| Crystal | Symmetry | Method | Remark | Magnetic moment [μB per formula unit] |
|---|---|---|---|---|
| ZrSiSb | Cmcm | r2SCAN | - | 0.00 |
| CoPd₂ | I4/mmm | LDA | - | 2.67 |
| Pd₂PtAl₆ | Immm | r2SCAN | - | 0.00 |
| Mg₂Hf₂OHF₁₃ | P1 | r²SCAN+rVV10 | - | 0.00 |
| FeRu | Pm-3m | r2SCAN | - | 0.00 |
| Mg₄Hg₃CdSi₈P₁₆ | I-4 | r²SCANh | - | 0.00 |
| BaSr₂RuO₅ | Immm | r2SCAN | - | 0.00 |
| MnRh5 | P4/mmm | r2SCAN | - | 0.00 |
| La₂RuVO₆ | P4/mmm | vdW-DF-cx | another spin order may be lower | 1.06 |
| CrRuCo4Al2 | R-3m | PBEsol | another spin order may be lower | 7.37 |
| Sc2SnSe4 | Cmcm | r²SCAN+rVV10 | - | 0.00 |
| Hf9Mo4B | P63/mmc | r2SCAN | - | 0.00 |